| Formula | Symmetry | System | Method | Remark | Result |
|---|---|---|---|---|---|
| ordered CaZnSi0.5Ge0.5(11-20) surface | P-6m2, #187 | 6.3 Å thick film | DFT-LDA | - | workfunction 4.29 eV |
| Al2BaO14P4 | P-1, #2 | Ti incorporated on the Al sublattice | r2SCAN with HSE06 band edges | - | (1+/0) CTL above the VBM 3.95 eV; donor ionization energy (1+/0) 3.52 eV; acceptor ionization energy (0/1-) 6.38 eV; (0/1-) CTL below the CBM 1.10 eV; (1-/2-) CTL above the VBM 7.13 eV |
| Sr2SnO2Se2 | C2/m | - | r2SCAN meta-GGA | - | B/G 1.99; vl 4.22 km/s; transverse elastic wave velocity vt 2.31 km/s; average sound velocity 2.58 km/s; TD 276 K; glass limit of κ_lat 0.64 W/m·K |
| Co2O8P2Sr | P-1, #2 | absolute temperature 600 K | r2SCAN+U | - | lattice thermal conductivity along the a axis within a single 100 nm grain 1.3 W/m·K; b-axis lattice thermal conductivity of a single 100 nm grain 1.1 W/m·K; c-axis lattice thermal conductivity of a single 100 nm grain 1.2 W/m·K |
| AlAuNi2 | P4/mmm, #123 | - | r2SCAN meta-GGA | - | PDOS(EF) of nickel 3d orbitals per eV per atom of Ni 0.38; PDOS(EF) of gold 5d orbitals per eV per atom of Au 0.053; PDOS(EF) of aluminum 3p orbitals per eV per atom of Al 0.12 |
| Ge40Te37S23 glass (at.%) | - | - | r2SCAN+rVV10 | a learned potential made the glass; this method failed its lab check; its conductivities tend to be low | Allen–Feldman thermal conductivity κAF at T = 100 K 0.144 W/m·K; Allen–Feldman thermal conductivity κAF at T = 150 K 0.152 W/m·K; Allen–Feldman thermal conductivity κAF at T = 200 K 0.155 W/m·K; Allen–Feldman thermal conductivity κAF at T = 250 K 0.157 W/m·K; Allen–Feldman thermal conductivity κAF at T = 400 K 0.159 W/m·K; Allen–Feldman thermal conductivity κAF at T = 500 K 0.159 W/m·K |
| Ni2Si2Y3(0 1 0) surface | Immm, #71 | 8.1 Å thick film | HSE06 hybrid DFT | - | DOS within ~0.2 eV of EF 0.562 states/eV per atom |
| CHfN2Ti2 | P-3m1, #164 | - | HSE06 hybrid DFT | - | DOS within ~0.4 eV of EF 0.265 states/eV per atom |
| Fe2Ga4Zr3 | C2/m, #12 | - | r2SCAN meta-GGA | - | Vzz(Fe) 7.10 ×10²¹ V/m²; EFG asymmetry parameter η at the Fe site 0.40 |
| Fe7Pd | Im-3m | - | HSEsol | - | calculated band gap Eg 0.00 eV |
| CrTe3 (chromium tritelluride) | P-31m, #162 | - | r2SCAN+rVV10 | - | formation enthalpy -0.20 eV per atom |
| Ga6InSb7 | R3m, #160 | - | HSE06 hybrid DFT | doubtful: it includes the strain energy of another functional's geometry | formation enthalpy -0.24 eV per atom |
| CaZn2SiAs | I4mm | - | r2SCAN+rVV10 | - | V/N 18.9 Å3/atom |
| Dy2OS2 | Pnma, #62 | Mg incorporated on the Dy sublattice, 4c site (0.16, 0.25, 0.76), most favorable growth conditions for this defect | r2SCAN with HSE06 band edges | further charges may be stable | formation energy ΔEf with the Fermi level at the center of the bandgap 0.29 eV |
| CdF6NaTl | P4_2nm, #102 | - | r2SCAN meta-GGA | - | r²SCAN energy gap without spin-orbit interaction 3.31 eV |
| CuGe3Y3 | C2/m, #12 | - | r2SCAN meta-GGA | - | elastic constant C11 167 GPa; elastic constant C12 54.4 GPa; elastic constant C13 28.2 GPa; elastic constant C22 166 GPa; elastic constant C23 63.2 GPa; elastic constant C33 172 GPa |